compound; space group; case; theory; remark; result
Zr-Fe-Cu compound Zr₃FeCu; No. 12; -; HSE03; -; density of states N(E) averaged over approximately EF ± 0.2 eV 0.767 states/eV per atom
PdSnSe (palladium tin selenide); No. 198; (2 0 1)-oriented surface; r2SCAN+rVV10; -; surface energy per unit area 1.07 J/m2
Sr₂ScNbO₆ (strontium scandium niobium oxide); No. 12; -; r2SCAN; -; volume 13.2 Å^3/atom
AgZn₂InSe₄ (silver zinc indium selenide); No. 121; -; perturbation theory (r2SCAN); -; ε∞ used in AMSET 7.3
CaPo; No. 225; carriers: holes; PBEsol, with the gap widened to HSE06's; -; "electronic dielectric constant with a scissor shift to the HSE06 band gap 6.9; static dielectric constant ε0 with a scissor correction to the HSE06 gap 13.8"
CdSnAsP; No. 9; hole carriers; r2SCAN + spin-orbit coupling; The undoped crystal's own electrons and holes change the coefficient by 10 μV/K or more up to 10¹⁸ per cm³ at 600 K and up to 10¹⁹ at 900 K, and the second set's often at heavier doping and lower temperature too. Those values, of which some even have their sign reversed, hang on the gap, and on giving electrons and holes the same relaxation time. r2SCAN usually makes a gap too narrow. HSE06 gives these bands a gap of 0.74 eV; "highest power factor normalised by the relaxation time at 300 K 9.9 ×10¹⁰ W/(m K² s); highest power factor normalised by the relaxation time at 600 K 33 ×10¹⁰ W/(m K² s); highest power factor normalised by the relaxation time at 900 K 60 ×10¹⁰ W/(m K² s)"
GaAl2As2Sb; Imm2; +1.2% biaxial strain in the (010) plane; r2SCAN+D4; -; "strain energy 3.189 meV atom⁻¹; average in-plane stress (tensile positive) 1.752 GPa"
Fr2CoF6; Fm-3m; -; r2SCAN+U; -; "avg. Bader charge (Fr) 0.96 e; avg. Bader charge (Co) 1.99 e; avg. Bader charge (F) -0.65 e"
TiPtNiZn; I-4m2; -; vdW-DF-cx; -; lowest zone-center optical phonon frequency (negative if imaginary) 130.4 cm-1
Hg₂P₃Cl; No. 15; mobile electrons; HSE06 + spin-orbit coupling; -; "Seebeck coefficient at 600 K and a carrier concentration of 1e+18 cm⁻³ -510 uV/K; Seebeck coefficient at 600 K and a carrier concentration of 1e+19 cm⁻³ -314 uV/K; Seebeck coefficient at 600 K and a carrier concentration of 1e+20 cm⁻³ -141 uV/K; Seebeck coefficient at 600 K and a carrier concentration of 1e+21 cm⁻³ -62 uV/K"
La₂N₂Te; No. 15; -; r2SCAN; -; static k value 25.0
a-Si₀.₅₉Al₀.₂₇Y₀.₁₄O₁.₃₅N₀.₃; -; -; a learned potential; -; "mass per unit volume 3.014 g cm⁻³; atomic density (N) 77.419 atoms/nm³; cation coordination number (average) 4.416"
CH₈BeF₄LiNO; No. 14; -; HSE06; -; "theoretical Eg (direct) 8.04 eV; theoretical band gap including spin-orbit coupling 8.02 eV"
cubic double perovskite Sr₂AlNbO₆; -; ε_[111] = +1.2%, uniaxial; HSE06; -; "theoretical minimum vertical band gap 4.563 eV; strain energy 1.635 meV atom⁻¹; uniaxial normal stress (compression negative) 3.704 GPa"
Ru-Al compound RuAl₂; No. 63; -; r2SCAN; -; volume 13.7 Å^3/atom
F-43m CdSe(111)A on P-421m BaSe3(100); -; -; r2SCAN+rVV10 with HSE06 band edges; -; "hole barrier from the film into the substrate -0.09 eV; electron barrier from the substrate into the film -0.55 eV"